Computed values

formula; space group; functional; lattice vibrational free energy at 50 K [meV/atom]; lattice vibrational free energy at 100 K [meV/atom]; lattice vibrational free energy at 200 K [meV/atom]; lattice vibrational free energy at 298 K [meV/atom]; lattice vibrational free energy at 600 K [meV/atom]; lattice vibrational free energy at 1000 K [meV/atom]
barium manganese sulfide Ba3MnS5; I4/mcm; r2SCAN+rVV10; 29; 24; 2; -32; -177; -429
silver niobium sulfide AgNbS3; Cmcm; DFT (r2SCAN); 40; 36; 20; -7; -129; -349
A7 P; R-3m; r2SCAN+rVV10; 49; 48; 38; 19; -78; -265
Ti3W(PO4)6; R3; DFT (r2SCAN); 95; 93; 86; 73; 2; -143
Mg2GeO4; Fd-3m; DFT (r2SCAN); 79; 79; 74; 63; -4; -148
barium germanide Ba2Ge; Pnma; DFT (r2SCAN); 13; 3; -33; -81; -272; -586
ordered CuBSe0.5S1.5; C2; DFT (r2SCAN); 59; 57; 46; 27; -68; -251
K3SbSe3; P213; r2SCAN+rVV10; 19; 12; -17; -57; -225; -507
cubic double perovskite barium zinc tungstate; -; DFT (r2SCAN); 55; 53; 40; 19; -83; -275
MnPtTeO6; P-31c; r2SCAN+U; 72; 71; 63; 48; -31; -192
strontium magnesium phosphide SrMg5P4; P-3m1; DFT (r2SCAN); 42; 40; 27; 4; -107; -314
Zr2Pt2AlBi; I-42d; DFT (r2SCAN); 29; 25; 6; -25; -163; -404
potassium plumbate; Pnma; DFT (r2SCAN); 43; 39; 22; -5; -126; -346
CdSnGeAsP; P1; DFT (r2SCAN); 29; 23; 0.0; -34; -180; -434
mercury indium telluride HgIn4Te3; P2/c; r2SCAN+rVV10; 12; 1; -35; -84; -278; -595
RbCrV2O7; P2/c; r2SCAN+U; 73; 72; 63; 47; -37; -202